hybrid DFT (HSE06) gives Sr3Ta2O8 [C2/c] a net magnetization of 0.00 μB per atom. DFT (r2SCAN) gives Y3Ag4SnS8 [R-3m] an Ag-4d N(EF) per eV per Ag atom of 0.024, an Y-4d N(EF) per eV per Y atom of 0.061, a Sn-5s N(EF) per eV per Sn atom of 0.40, a Sn-5p N(EF) per eV per Sn atom of 0.039 and a S-3p N(EF) per eV per S atom of 0.081. DFT (r2SCAN) predicts that MgZr3N4 [I4/mmm] has a plasma energy ħω_p of 5.82 eV, an rms Fermi velocity ⟨v_F²⟩^(1/2) of 8.28 ×10⁵ m/s, a λ × ρ0 of 12.5 ×10⁻¹⁶ Ω m², a minimum plasma energy ħω_p of 4.13 eV, a Drude plasma energy (maximum over directions) of 6.50 eV and a product of bulk resistivity and mean free path (ρ0λ) along the optimal axis of 10.4 ×10⁻¹⁶ Ω m². hybrid DFT (HSE06) predicts that the BaMgSi (101) surface [Pnma] (Ba termination above BaSi, from the bulk band edges) has a surface ionization potential of 2.23 eV. DFT (r2SCAN) predicts that Ce3N2Te2 [C2/m] has a plasma energy ħω_p of 0.45 eV, an rms Fermi velocity ⟨v_F²⟩^(1/2) of 0.31 ×10⁵ m/s, a λ × ρ0 of 100 ×10⁻¹⁶ Ω m², a minimum plasma energy ħω_p of 0.31 eV, a Drude plasma energy (maximum over directions) of 0.56 eV and a product of bulk resistivity and mean free path (ρ0λ) along the optimal axis of 71.4 ×10⁻¹⁶ Ω m². r2SCAN+rVV10 gives Ti5SiSb2 [I4/mcm] a formation energy per atom of -0.72 eV atom⁻¹. r2SCAN+rVV10 gives ordered BeTe0.8Se0.2 [R3m] a formation energy per atom of -0.53 eV atom⁻¹. hybrid DFT (HSE06) predicts that Ba 3d5/2 core electrons in BaCa2MgSi2O8 [P-3] has an EB referred to the valence-band maximum (VBM) of 772.90 eV. DFT (r2SCAN) gives CuMgRhF6 [P4_2nm] a u_rms,∥c(F, 298 K) of 0.102 angstrom and a root-mean-square displacement of fluorine perpendicular to the c axis at 298 K of 0.118 angstrom. DFT (r2SCAN) gives Ba3Tb2IrO9 [P-3m1] a me* of 2.40 m_0. r2SCAN+rVV10 predicts that Fm-3m Cu(100) on P4/nmm BaHfN2(001), fit 2 (remark: this method failed a lab check: work of separation) has a work per unit area to separate the interface into two free surfaces of 0.797 J/m². r2SCAN+rVV10 predicts that AgIrCl6 [C2] (at 300 K) has a κ_lat of 1.1 W/(m·K), a lattice thermal conductivity κ_pure of isotopically pure material of 1.1 W/(m·K), a κL at 100 nm grain size of 0.92 W/(m·K), a thermal diffusivity of the lattice of 0.67 mm²/s, an isochoric heat capacity per unit volume of 1.63 MJ/(m³ K) and a heat-capacity-weighted phonon–phonon linewidth in per cent of frequency of 3.5.